DFT results

Task: estimate the PET-OMat-S (machine-learned potential) result for Ga3AlSbAs3 (P3m1).
Answer: volume of the conventional unit cell 202.0 Å³ and number of atoms in the cell 8

Q: What does SevenNet-l3i5 (machine-learned potential) give for TaNbSnO6 (Cm)?
A: The volume of the conventional unit cell is 269.9 Å³ and the number of formula units Z is 2.

Q: What does SevenNet-l3i5 (machine-learned potential) give for Zr3TiSb4 (P3m1, no. 156)?
A: The volume of the conventional unit cell is 193.5 Å³ and the number of atoms in the cell is 8.

Q: What does r2SCAN+D3(BJ) give for AgSO3 (silver dithionate) (C2/m, no. 12)?
A: The volume of the conventional unit cell (20 atoms) is 307.3 Å³.